Computed values

Within r²SCAN+D3(BJ), Cl₃Cu in C2/m (-2.4% uniaxial strain along [001]) is found to have a largest Cu–ligand distance in the first coordination shell of 2.333 Å and a strain averaged over the two transverse directions of 0.509 %.
Au₂Cu₃Pd₃ in Cmmm was studied in r²SCAN, where its largest Cu–ligand distance in the first coordination shell equals 2.833 Å.